Calculated properties

NaCeSe4 in P4/nbm by r²SCAN+rVV10 → total magnetic moment 1.00 μB per formula unit
CuTcO4 in P-43m by r²SCAN+U+rVV10 → total magnetic moment 0.00 μB per formula unit
Zr2Ge2PS in P4/nmm, no. 129 by r2SCAN meta-GGA → total magnetic moment 0.00 μB per formula unit
Mn2BeSe2Te in P3m1, no. 156 by SCAN0 (remark: not the ground state) → total magnetic moment 10.00 μB per formula unit
Ti3Fe2NiGe3 in Amm2 by r2SCAN meta-GGA → total magnetic moment 0.00 μB per formula unit
V13RaO18 in P1, no. 1 by r²SCAN+U → total magnetic moment 0.00 μB per formula unit
Cs2HfBr6 in P63mc by r²SCAN+rVV10 → total magnetic moment 0.00 μB per formula unit
IrPd6Fe in P4/mmm, no. 123 by DFT (PBEsol) (remark: doubtful; another spin order may be lower) → total magnetic moment 3.26 μB per formula unit
β-NaFeO2-type lithium thioindate by r2SCAN meta-GGA → total magnetic moment 0.00 μB per formula unit
InBiBa2S5 in Pnma, no. 62 by r²SCAN+rVV10 → total magnetic moment 0.00 μB per formula unit
magnesium cobalt hydride (Mg2CoH5) in Cmcm, no. 63 by r2SCAN meta-GGA → total magnetic moment 0.00 μB per formula unit
PdCo2 in Immm, no. 71 by DFT (PBEsol) (remark: another spin order may be lower) → total magnetic moment 3.79 μB per formula unit
Pd3Cs2Se4 in Fmmm, no. 69 by r²SCANh → total magnetic moment 0.00 μB per formula unit
Nd2As3Se2 in C2/m by r²SCAN+rVV10 (remark: 4f moments left out) → total magnetic moment 0.00 μB per formula unit
TiFeBiSrO6 in R3, no. 146 by r²SCAN+U+rVV10 → total magnetic moment 0.00 μB per formula unit
Nb4LaC4 in I4/m, no. 87 by r2SCAN meta-GGA → total magnetic moment 0.00 μB per formula unit
Sb2O2ICl in C2/m, no. 12 by r2SCAN meta-GGA → total magnetic moment 0.00 μB per formula unit
infinite-layer FeCaO2 in P4/mmm, no. 123 by WC (remark: other calculations of this phase find no net moment) → total magnetic moment 3.05 μB per formula unit
Co4YLi in F-43m, no. 216 by r2SCAN meta-GGA → total magnetic moment 5.81 μB per formula unit
ZnMn4C2P in P-6m2, no. 187 by r2SCAN meta-GGA → total magnetic moment 0.71 μB per formula unit
SnGa2Ni2 in P-3m1, no. 164 by DFT (PBE) → total magnetic moment 0.00 μB per formula unit
Cs2RuBr2Cl4 in I4/mmm by DFT (PBEsol) (remark: other calculations of this phase find no net moment) → total magnetic moment 2.00 μB per formula unit
Al2MnGe in Cmcm, no. 63 by DFT-LDA → total magnetic moment 0.00 μB per formula unit
Fe4Ga4SiGe in C2/m by HSE06 hybrid DFT (remark: not the ground state) → total magnetic moment 9.83 μB per formula unit
PtAg2Br6 in P312, no. 149 by r²SCAN+rVV10 → total magnetic moment 0.00 μB per formula unit
CuRhZr4 in P4/nbm, no. 125 by r2SCAN meta-GGA → total magnetic moment 0.00 μB per formula unit
Pd3Co2 in P4_132, no. 213 by r2SCAN meta-GGA → total magnetic moment 5.11 μB per formula unit
LaCuBeSi2 in I-4m2 by r2SCAN meta-GGA → total magnetic moment 0.00 μB per formula unit
CoMn15 in Cmmm, no. 65 by r2SCAN meta-GGA (remark: doubtful; another spin order may be lower) → total magnetic moment 21.85 μB per formula unit
YBiCo2Se5 in P21/m by r²SCAN+rVV10 → total magnetic moment 0.00 μB per formula unit
TaLuCS in R3m, no. 160 by DFT (PBE) → total magnetic moment 0.00 μB per formula unit
AlRuBi2O6 in R-3m, no. 166 by r2SCAN meta-GGA (remark: another spin order may be lower) → total magnetic moment 1.0 μB per formula unit